compound, symmetry, functional, result
YMn3FeB, "P6/mmm, no. 191", DFT-r2SCAN, cell volume V 172.7 Å³; number of formula units Z 2; volume per atom 14.39 Å³
MnNi2Pt, "P4/mmm, no. 123", DFT-r2SCAN, cell volume V 50.20 Å³; number of atoms in the cell 4; volume per atom 12.55 Å³
Cu2PtZrO5, "Pnma, no. 62", DFT-r2SCAN, cell volume V (Z = 4) 439.6 Å³
AlGaMgS4, "R3m, no. 160", DFT-PBE, cell volume V (hexagonal axes) 439.1 Å³; number of atoms in the cell 21
Mo2SiO7, "C2, no. 5", r2SCAN+rVV10, cell volume V (Z = 2) 228.2 Å³
InSbTe2, "P4/mmm, no. 123", DFT-PBEsol, cell volume V (Z = 1) 119.9 Å³
BiMg2O2(PO4), "Cmcm, no. 63", r2SCAN+rVV10, cell volume V (Z = 4) 484.4 Å³
CdHgTe2, "R3m, no. 160", LAK, cell volume V (hexagonal axes) 452.8 Å³; number of formula units Z 3
Nb2Mo2WAl, "Cm, no. 8", DFT-r2SCAN, cell volume V 197.2 Å³; number of atoms in the cell 12; volume per atom 16.43 Å³
BaHg2, "P6/mmm, no. 191", DFT-r2SCAN, cell volume V (3 atoms) 96.72 Å³
TiTa2Si2C5, "P3m1, no. 156", HSEsol, cell volume V (Z = 1) 121.1 Å³; volume per atom 12.11 Å³
SrAu, "Cmcm, no. 63", DFT-r2SCAN, cell volume V (8 atoms) 235.7 Å³; volume per atom 29.46 Å³
chromium(IV) fluoride, "C2/c, no. 15", r2SCAN+U+rVV10, cell volume V (80 atoms) 935.2 Å³
strontium hexafluorozirconate, "P42/m, no. 84", DFT-r2SCAN, cell volume V (Z = 2) 221.1 Å³
lithium tetrathiophosphate, "I-43m, no. 217", AM05, cell volume V 280.0 Å³; number of formula units Z 2; volume per atom 17.50 Å³
Ag4TeSe5, "P-1, no. 2", DFT-r2SCAN, cell volume V (20 atoms) 466.8 Å³
BaZrV2O8, "P-3m1, no. 164", r2SCAN+rVV10, cell volume V 197.8 Å³; number of formula units Z 1; volume per atom 16.48 Å³
CaPtIn, Pnma, r2SCAN+rVV10, cell volume V (12 atoms) 264.7 Å³
tetra-auricupride (AuCu), -, DFT (LDA), cell volume V 27.54 Å³; number of formula units Z 1
LaScFe4, "F-43m, no. 216", SevenNet-0 (machine-learned potential), cell volume V 387.6 Å³; number of atoms in the cell 24
Mg2SeBr2, C2/m, PET-OMAD-S+D3(BJ) (machine-learned potential), cell volume V 225.9 Å³; number of formula units Z 2
LaGaSe2, "Pmc21, no. 26", DFT-HSE06, cell volume V 198.0 Å³; number of formula units Z 2
LiSrBr3, Pnma, r2SCAN+rVV10, cell volume V (20 atoms) 531.2 Å³
lanthanum yttriate, "P-3m1, no. 164", DFT-r2SCAN, cell volume V (Z = 2) 149.7 Å³